Calculated properties

DFT (PBE) predicts that HfNb₂MoN₄ (space group Cm) has a volume of the conventional unit cell of 172.4 Å³ and a number of atoms in the cell of 16.